Computed values

r2SCAN+U gives BiMnWO6 [#9] (at T = 600 K) a cubic anharmonic force as a percentage of the harmonic force at classical thermal displacements of 22, a 4ph percentage of the scattering rate of heat-carrying modes of 18 and an off-diagonal contribution to lattice thermal conductivity in percent of 54.